{"formula": "silica(110) [I-42d]/orthorhombic AlInN2(010) [wurtzite (10-10)] junction", "xc": "r2SCAN+rVV10", "minimum atom–atom distance between film and substrate [angstrom]": 1.70}
{"formula": "I41/amd Mo2N(101) on P63/mmc CuAlO2(11-20)", "xc": "r2SCAN+rVV10", "minimum atom–atom distance between film and substrate [angstrom]": 1.99, "interfacial dipole energy [eV]": -0.127}
{"formula": "hexagonal nickel antimonide (10-10)/aragonite-type neodymium orthoborate (100) junction", "xc": "r2SCAN+rVV10", "minimum atom–atom distance between film and substrate [angstrom]": 2.21, "interfacial dipole energy [eV]": 1.16}
{"formula": "Fm-3m Pt(100) on Pnnm FeP2(101)", "xc": "r2SCAN+rVV10", "minimum atom–atom distance between film and substrate [angstrom]": 2.29, "interfacial dipole energy [eV]": 0.729}
{"formula": "tetragonal Mn2Au(103)/monoclinic lanthanum vanadate (010) junction", "xc": "r2SCAN+rVV10", "minimum atom–atom distance between film and substrate [angstrom]": 1.92, "interfacial dipole energy [eV]": 0.55}
{"formula": "silica(100) [I-42d]/tetragonal lanthanum oxyfluoride (100) junction", "xc": "r2SCAN+rVV10", "minimum atom–atom distance between film and substrate [angstrom]": 1.61}
{"formula": "tetragonal tantalum phosphide (001)/hexagonal ruthenium(0001) junction, fit 2", "xc": "r2SCAN+rVV10", "minimum atom–atom distance between film and substrate [angstrom]": 2.57, "contact potential difference [eV]": -0.695}
{"formula": "cubic tantalum carbide (100)/rhombohedral Ge4As2Te7(0001) junction", "xc": "r2SCAN+rVV10", "minimum atom–atom distance between film and substrate [angstrom]": 2.98, "interfacial dipole energy [eV]": -0.57}